Computed values

Formula, Space group, Method, Energy above the ground-state hull [meV atom⁻¹], Cohesive energy [eV/atom], Total density of states (TDOS) at EF [per eV per atom], Bare electronic specific heat coefficient γ [mJ/(mol K²)], Volumetric mass density [g cm⁻³]
hexagonal BaGaAl, P-6m2, r2SCAN, 16, 3.26, 0.46, 3.30, 4.34